Calculated properties

crystal, space group, method, result
Np2URb3S6, C2/m, r2SCAN+rVV10, effective mass of holes in the a direction 1.9 m0; hole mass along the b-axis 2.0 m0
Pd3NiK3O8, C2/m, r2SCAN+U, effective hole mass along a direction 10° from the a axis 7.0 m0; hole mass along the b-axis 37 m0
AgGeNbO5, C2/c, r²SCAN, hole effective mass mh* at 18° from the (100) normal 3.8 m0; hole mass along the b-axis 6.0 m0; hole eff. mass (18° from c) 7.2 m0
ScMg6LiO8, P4/mmm, r²SCAN, hole effective mass in the ab plane 2.5 m0; hole mass parallel to the c-axis 1.7 m0
PaNiPb2S5, Cmc2_1, r²SCAN, effective mass of holes in the a direction 3.9 m0; hole mass parallel to the c-axis 7.2 m0; hole mass along the b-axis 14 m0
PaMg2N3, Immm, r²SCAN, effective mass of holes in the a direction 0.49 m0; hole mass parallel to the c-axis 0.59 m0; hole mass along the b-axis 3.1 m0
Cu3MgO6H6Cl2, P-3m1, r2SCAN+rVV10, hole effective mass in the ab plane 1.7 m0
InNa4SbO6, C2, r²SCAN, hole effective mass mh* at 2° from the (100) normal 8.2 m0; hole mass along the b-axis 14 m0; hole eff. mass (2° from c) 20 m0